Computed values

Formula	Symmetry	Theory	Formation energy per atom [eV/atom]	observed
spinel MnIn2O4	-	r2SCAN+U	-1.95	-
aluminum antimonate	Cmmm	HSE06 hybrid DFT	-2.14	-
BaRuNiGe2	I-4m2	GGA-PBEsol	-0.49	-
NbNi	Pmma	GGA-PBEsol	-0.16	NbNi (phase not stated): formation enthalpy -45.2 kJ/mol, or -0.234 eV/atom
Na2In2GeS6	Cc	HSE06+D3	-0.89	-
ScNbSe4	C2/m	r2SCAN meta-GGA	-1.13	-
Ge3Ta4O16	I-43m	HSE06 hybrid DFT	-2.41	-
Rb2KNa3F6	C2	r2SCAN meta-GGA	-2.86	-